C14H14MnN10 (P2_1/c, #14) by r²SCAN+rVV10 -> energy above hull 280 meV/atom, cohesive energy 4.87 eV/atom, density 1.60 g/cm³
AgSbSeS (R3m) by r²SCAN+rVV10 -> energy above hull 124 meV/atom, cohesive energy 3.06 eV/atom, density 5.35 g/cm³, formation energy with spin-orbit coupling -0.116 eV/atom
K2Na2Sn3S8 (C2/c, #15) by r²SCAN+rVV10 -> energy above hull 10 meV/atom, cohesive energy 3.58 eV/atom, density 3.20 g/cm³, formation energy with spin-orbit coupling -0.968 eV/atom [lab value: K2Na2Sn3S8 (monoclinic): density = 3.188 g/cm³ (calculated from X-ray cell)]
Ca2NiPtO6 (C2/m, #12) by DFT (r2SCAN) -> energy above hull 103 meV/atom, cohesive energy 4.91 eV/atom, density 6.55 g/cm³, formation energy with spin-orbit coupling -1.770 eV/atom
K7LiSi8 (Pa-3, #205) by DFT (r2SCAN) -> energy above hull 0.0 meV/atom, cohesive energy 2.98 eV/atom, density 1.72 g/cm³
CeMg2H7 (P4_12_12, #92) by DFT (r2SCAN) -> energy above hull 4 meV/atom, cohesive energy 2.79 eV/atom, density 3.50 g/cm³
K2LiBe2F7 (P-42_1m, #113) by DFT (r2SCAN) -> energy above hull 0.0 meV/atom, cohesive energy 4.78 eV/atom, density 2.39 g/cm³
NaPbVO5 (C2/c, #15) by DFT (r2SCAN) -> energy above hull 18 meV/atom, cohesive energy 4.75 eV/atom, density 5.35 g/cm³, formation energy with spin-orbit coupling -1.875 eV/atom
V(OH)F (P212121) by r²SCAN+U -> energy above hull 32 meV/atom, density 3.78 g/cm³
Fr2PuCl6 (P-3m1, #164) by r²SCAN+rVV10 -> energy above hull 0.0 meV/atom, density 5.13 g/cm³, formation energy with spin-orbit coupling -2.344 eV/atom
YbBPO5 (P3_221, #154) by DFT (r2SCAN) -> energy above hull 71 meV/atom, cohesive energy 6.03 eV/atom, density 5.66 g/cm³, formation energy with spin-orbit coupling -2.790 eV/atom
CsCoCl3 (P63/mmc) by r²SCAN+U+rVV10 -> energy above hull 0.0 meV/atom, density 3.75 g/cm³